DFT-PBEsol gives tetragonal Zr₃Mo₂ [No. 139] (remark: doubtful: it relaxed to a cell whose proportions differ from the given one's by over 8%) a conventional cell volume (Z = 2) of 188.8 Å³. SevenNet-l3i5 (machine-learned potential) gives CoPtNi2Si4 [Pm] a conventional cell volume (8 atoms) of 102.5 Å³ and a volume per atom of 12.81 Å³.